Computed values

Crystal; Space group; System; Theory; Remark; ΔH_f (E_F = E_VBM + E_g/2) [eV]
NaPr(SeO4)2; No. 2; Ho-on-Pr substitution (HoPr), host decomposition products as atomic reservoirs; r2SCAN with HSE06 band edges; -; 0.48
Ag2GeS3; Cmc21; Ag vacancy, in the growth that favours it most; r2SCAN with HSE06 band edges; -; 0.37
ZnGaAlO4; No. 74; Si-on-Ga substitution (SiGa), at the allowed chemical potentials that minimize its formation energy; r2SCAN with HSE06 band edges; -; -0.44
ordered Mg0.5Zn0.5Te0.5Se0.5; No. 160; Zn vacancy defect (VZn), at the allowed chemical potentials that minimize its formation energy; r2SCAN+rVV10 with HSE06 band edges; further charges may be stable; 0.95
MgB2C2; No. 64; B-on-C antisite defect (BC), 8f position, fractional coordinates 0, 0.08, 0.77, synthesis conditions most favouring the defect; r2SCAN with HSE06 band edges; further charges may be stable; 1.78
CaZnOS; No. 186; F-on-O substitution (FO), at the allowed chemical potentials that minimize its formation energy; r2SCAN with HSE06 band edges; -; 0.56
karrooite (MgTi2O5); -; Mg-on-Ti antisite defect (MgTi), at the allowed chemical potentials that minimize its formation energy; r2SCAN with HSE06 band edges; -; 1.72
MgZnS2; Pmc21; Zn on Mg's site, in the growth that favours it most; r2SCAN with HSE06 band edges; -; -0.01
Lu2Ge2O7; No. 2; Co-on-Lu substitution (CoLu), 2i site, fractional coordinates 0.23, 0.45, 0.24, growth regime where this defect forms most readily; r2SCAN with HSE06 band edges; further charges may be stable; 0.84
BeSnAsP; No. 24; Sn vacancy defect (VSn), at the allowed chemical potentials that minimize its formation energy; r2SCAN with HSE06 band edges; -; 1.96
GaN; -; Ta-on-Ga substitution (TaGa), at the allowed chemical potentials that minimize its formation energy; r2SCAN with HSE06 band edges; further charges may be stable; 0.67
W3Te2Se4; P-6m2; interstitial H, in the growth that favours it most; r2SCAN+rVV10 with HSE06 band edges; -; 0.82
CoGeTe; No. 61; Br-on-Te substitution (BrTe), at the allowed chemical potentials that minimize its formation energy; r2SCAN with HSE06 band edges; -; 1.25
CsYCdSe3; No. 63; Y vacancy defect (VY), at the allowed chemical potentials that minimize its formation energy; r2SCAN+rVV10 with HSE06 band edges; further charges may be stable; 0.96
Zn3BeO4; No. 31; Al-on-Be substitution (AlBe), at the allowed chemical potentials that minimize its formation energy; r2SCAN with HSE06 band edges; further charges may be stable; -0.88
Ca2AuSb; No. 225; Te-on-Sb substitution (TeSb), at the allowed chemical potentials that minimize its formation energy; r2SCAN+rVV10 with HSE06 band edges; -; 1.09
Na5Pr4Si4O16F; I-4; Si vacancy, in the growth that favours it most; r2SCAN with HSE06 band edges; -; 3.31
calcio-olivine (Ca2SiO4); -; La-on-Ca substitution (LaCa), growth environment most conducive to this defect, lattice site 4c (0.22, 0.25, 0.49); r2SCAN with HSE06 band edges; further charges may be stable; -0.99
CaCN2; No. 166; Mg-on-Ca substitution (MgCa), at the allowed chemical potentials that minimize its formation energy; r2SCAN with HSE06 band edges; -; 0.24
CuAu-ordered CuInS2; P-4m2; interstitial H, in the growth that favours it most; r2SCAN with HSE06 band edges; -; 1.41
2H-GaSb; -; Ga vacancy defect (VGa), at the allowed chemical potentials that minimize its formation energy; r2SCAN+rVV10 with HSE06 band edges; -; 1.47
SrSnS3; No. 62; native S interstitial (S_i), at the allowed chemical potentials that minimize its formation energy; r2SCAN with HSE06 band edges; -; 1.93
zinc-blende AlP; F-43m; N on P's site, in the growth that favours it most; r2SCAN with HSE06 band edges; -; 1.71
PdGeSeS2; No. 12; Sb-on-Ge substitution (SbGe), at the allowed chemical potentials that minimize its formation energy; r2SCAN+rVV10 with HSE06 band edges; -; 1.30